DFT results

| Crystal | Space group | Theory | Remark | Result |
|---|---|---|---|---|
| C13H11FeNO | #2 | r2SCAN+rVV10 | - | effective electron mass along a direction 4° from [010] 3.5 m₀; me* at 31° from the (100) plane normal 30 m₀; electron effective mass along a direction 12° from [10−1] 45 m₀ |
| AlCr electrode on a-HfO2 | - | DFT-r2SCAN | a learned potential made the glass; this method failed a lab check: effective work function on HfO₂ | effective metal work function 3.340 eV |